Simulation summary

When 1T-zirconium disulfide is calculated with hybrid DFT (HSE06), the unit cell volume is 77.25 Å³ and the number of formula units Z is 1.